Formula & Space group & Functional & Cell volume V (10 atoms) [Å³] & Volume per atom [Å³] \\
\hline
RbSnTe$_{3}$ & P$\bar{1}$ & r2SCAN+rVV10 & 400.0 & 40.00 \\